Calculated properties

Q: What does DFT (r2SCAN) give for tetragonal Sr3In2O6 (strontium indium oxide) (I4/mmm)?
A: The ΔEf is -2.4 eV per atom.

Q: What does DFT (r2SCAN) give for rhombohedral Ba2Pd6InSi (barium palladium indium silicide) (R-3m)?
A: The N_5d(EF) of Ba in states/(eV·Ba atom) is 0.58, the N_4d(EF) of Pd in states/(eV·Pd atom) is 0.48, the N_5s(EF) of In in states/(eV·In atom) is 0.028, the N_5p(EF) of In in states/(eV·In atom) is 0.64 and the N_3p(EF) of Si in states/(eV·Si atom) is 1.77.